We ran r2SCAN meta-GGA on LaInZnTeSe2 [Pm] and found that its unit cell volume is 388.7 Å³ and its number of atoms in the cell is 12.
We ran SevenNet-l3i5 (machine-learned potential) on Al2CS [R-3m] and found that its unit cell volume (hexagonal axes) is 151.1 Å³ and its number of atoms in the cell is 12.
When Hf3ZrO8 [I-42m] is calculated with DFT (PBE), the unit cell volume is 272.5 Å³ and the number of formula units Z is 2.
When Rb2MoF4Br2 [I4/mmm] is calculated with DFT-LDA, the unit cell volume is 369.8 Å³, the number of atoms in the cell is 18 and the volume per atom is 20.54 Å³.
We ran PET-OMat-S (machine-learned potential) on Ni2Cd3 [P-3m1] and found that its unit cell volume (5 atoms) is 89.74 Å³.
When Al4NPAs2 [I-4] is calculated with r2SCAN meta-GGA, the unit cell volume (16 atoms) is 293.3 Å³.
We ran r2SCAN meta-GGA on ZnHfMoO6 [Pbcn] and found that its unit cell volume is 411.8 Å³ and its number of formula units Z is 4.
When SrPd2P4 [I4/mmm] is calculated with vdW-DF-C09, the unit cell volume (14 atoms) is 271.7 Å³.
We ran PET-OMat-S (machine-learned potential) on rock-salt EuS [Fm-3m] and found that its unit cell volume is 202.3 Å³ and its number of formula units Z is 4.
We ran DFT (PBE) on LiVF3 [R3c] and found that its unit cell volume (hexagonal axes, Z = 6) is 339.3 Å³ and its volume per atom is 11.31 Å³.
We ran r2SCANh on CoP3 [Im-3] and found that its unit cell volume is 450.9 Å³ and its number of formula units Z is 8.
When Mg4Te3S [P-43m] is calculated with AM05, the unit cell volume is 245.6 Å³ and the number of atoms in the cell is 8.
When YCu3S3 [R-3] is calculated with r2SCAN meta-GGA, the unit cell volume (hexagonal axes, Z = 6) is 733.7 Å³ and the volume per atom is 17.47 Å³.
We ran DFT (PBEsol) on AgZnGaTe3 [P1] and found that its unit cell volume is 175.3 Å³, its number of formula units Z is 1 and its volume per atom is 29.22 Å³.
When Ag2InGaO4 [P2/m] is calculated with r2SCAN+D4, the unit cell volume is 106.0 Å³, the number of formula units Z is 1 and the volume per atom is 13.24 Å³.
We ran EAM (force field) on WMo3 [P4/mmm] and found that its unit cell volume is 63.02 Å³ and its number of formula units Z is 1.
When HfSe2 (hafnium diselenide) [Fddd] is calculated with PBE0, the unit cell volume (72 atoms) is 1887 Å³.
When TaMoGe2Si2 [Amm2] is calculated with rev-vdW-DF2, the unit cell volume (Z = 2) is 182.4 Å³ and the volume per atom is 15.20 Å³.
We ran r2SCAN meta-GGA on FeCrO2(OH)2 [P21/c] and found that its unit cell volume (Z = 2) is 126.4 Å³ and its volume per atom is 7.900 Å³.
We ran r2SCAN+D4 on BiBr3 [C2/m] and found that its unit cell volume (16 atoms) is 579.5 Å³.
When Si3CGe2 [P3m1] is calculated with PET-MAD-S 1.6 (machine-learned potential), the unit cell volume is 104.2 Å³ and the number of formula units Z is 1.
We ran HSE06 hybrid DFT on Y2V2O7 [Fd-3m] and found that its unit cell volume (88 atoms) is 989.1 Å³.
We ran r2SCAN meta-GGA on AuSbTe [C2/m] and found that its unit cell volume is 317.4 Å³, its number of formula units Z is 4 and its volume per atom is 26.45 Å³.
When ordered Zr0.5Ti0.5N [Pmma] is calculated with r2SCAN meta-GGA, the unit cell volume (8 atoms) is 87.11 Å³.